At the HSE12 level, a (0001) slab of metallic lithium (about 15 Å thick) shows a density of electronic states g(E) within roughly 0.2 eV on either side of the Fermi level of 0.390 states/eV per atom.

According to r2SCAN, Cr1 Fe2 Ga1 N1 (C2/m, no. 12) has a bulk modulus of 140 GPa.

At the r²SCAN with HSE06 band edges level, the point defect Siᵢ in sillimanite (Al₂SiO₅) (in the growth that favours it most) shows a formation energy in the +4 charge state with the Fermi level at the valence band maximum of -8.39 eV, a formation energy in the +3 charge state with the Fermi level at the valence band maximum of -5.82 eV, a formation energy in the +1 charge state with the Fermi level at the valence band maximum of 1.96 eV, a formation energy in the 0 charge state with the Fermi level at the valence band maximum of 6.55 eV, a formation energy in the -1 charge state with the Fermi level at the valence band maximum of 12.94 eV and a formation energy in the -2 charge state with the Fermi level at the valence band maximum of 19.30 eV.

According to r²SCAN+rVV10, Ba1 Bi1 K1 (P6₃/mmc, no. 194) has a distance to the convex hull of 0.0 meV/atom, a cohesive energy of 2.84 eV atom⁻¹, a ρ of 5.34 g/cm^3 and a SOC-corrected formation energy of -0.927 eV atom⁻¹.

According to r²SCAN with HSE06 band edges, Be on B's site in CuBSeS (Cc) has a (0/-1) acceptor level above the valence band of 0.07 eV and a (0/-1) acceptor level below the conduction band of 2.31 eV.

At the r²SCAN+U level, Co3 O14 P4 Sr1 (P2₁/c, no. 14) shows a single-crystal elastic constant C46 of -5.6 GPa.

According to r2SCAN, Fe4 V3 W1 Zr4 (Amm2, no. 38) has a theoretical band-gap energy (incl. SOC) of 0.00 eV.

At the HSE06 with spin–orbit coupling level, holes in half-Heusler YPdSb (F-43m) shows a 600 K Seebeck coefficient when doped to 1e+18 carriers per cubic centimeter of 139 μV K⁻¹, a 600 K Seebeck coefficient when doped to 1e+19 carriers per cubic centimeter of 238 μV K⁻¹ and a 600 K Seebeck coefficient when doped to 1e+20 carriers per cubic centimeter of 104 μV K⁻¹.

At the r²SCAN+rVV10 level, C₁₇H₁₆O₂ (P2₁, no. 4) shows a theoretical bandgap energy of 3.1 eV.

According to r²SCAN+rVV10, the (01-11) surface of Mo2Tc (P-3m1) has a γ_surf of 3.4 J m-2.

At the HSE06 level, C on N's site in Tb3ONSe2 (C2/m) (remark: 4f levels left out) shows a (0/-1) acceptor level above the valence band of 1.54 eV and a (0/-1) acceptor level below the conduction band of 1.39 eV.

At the r²SCAN+U level, the point defect Va_{Ca}⁰ in Ca3 Co1 O6 Zn1 (C2/c, no. 15) (site 4e at 0 0.12 0.25, Ca-rich) shows a ΔM_tot of 1.8 Bohr magnetons.

According to r²SCAN+rVV10 shifted to the HSE06 gap, orthorhombic osmium(VI) fluoride has a zero-frequency electronic refractive index of 2.01, a high-frequency dielectric constant of 4.04, a RI at 589 nm of 0.86, a long-wavelength Δn of 0.263, a birefringence (λ = 589 nm) of 1.375 and a threshold energy for direct absorption of 1 per micrometer of 1.66 eV.

At the r2SCAN level, K2 Rh1 S2 (Immm, no. 71) shows a volume per atom of 24 Å³ per atom.

At the r²SCAN+rVV10 shifted to the HSE06 gap level, K5Se3 (I4/m) shows a theoretical blueshift of the absorption onset from the bandgap of 2.00 eV, a threshold energy for direct absorption of 10 per micrometer of 4.51 eV, an optical absorption coefficient for vertical transitions at a wavelength of 589 nm of 0.55 per μm and a η_max of an ideal 0.5 μm thick solar cell (direct transitions only) of 8.6 %.

According to r2SCAN, Bi2 Mo1 Ti8 (C2/m, no. 12) has a ⟨V_Bader⟩(Ti) of 14.5 Å3, a ⟨V_Bader⟩(Mo) of 26.2 Å3 and a ⟨V_Bader⟩(Bi) of 31.6 Å3.